Crystal & Symmetry & Functional & Remark & Result \\
\hline
DyFe2O6 & P-31m, No. 162 & CHGNet 0.3.0 (machine-learned potential) & - & unit cell volume 107.0 Å³; number of formula units Z 1; volume per atom 11.89 Å³ \\
GeSi4C4Sn & P3m1 & PBE & - & unit cell volume 133.5 Å³; number of atoms in the cell 10 \\
Lu3Co2Al3 & Cmcm, No. 63 & r2SCAN & - & unit cell volume 600.0 Å³; number of atoms in the cell 32 \\
InGa3O6 & Cm, No. 8 & r2SCAN & - & unit cell volume 227.9 Å³; number of atoms in the cell 20; volume per atom 11.40 Å³ \\
Nb2PtAl3 & P63/mmc, No. 194 & r2SCAN & - & unit cell volume 187.0 Å³; number of formula units Z 2; volume per atom 15.58 Å³ \\
CuInSn2SiN4 & Pm, No. 6 & r2SCAN+rVV10 & - & unit cell volume 1300 Å³; number of formula units Z 8 \\
WPd7 & Fm-3m & EAM (force field) & - & unit cell volume (Z = 4) 487.2 Å³ \\
Pd7Ge2Si2 & P3m1, No. 156 & PBEsol & - & unit cell volume 169.7 Å³; number of formula units Z 1 \\
PbSn3Te4 & Cmmm & optB88-vdW & - & unit cell volume (16 atoms) 548.0 Å³ \\
FeCo2Pd2 & Cm, No. 8 & EAM (force field) & doubtful & unit cell volume 129.1 Å³; number of atoms in the cell 10 \\
TaIr & Pmma, No. 51 & r2SCAN & - & unit cell volume (Z = 6) 190.2 Å³; volume per atom 15.85 Å³ \\
K2Pb2S3 & C2/m, No. 12 & PET-MAD-S 1.6+D3(BJ) (machine-learned potential) & - & unit cell volume 433.8 Å³; number of formula units Z 2 \\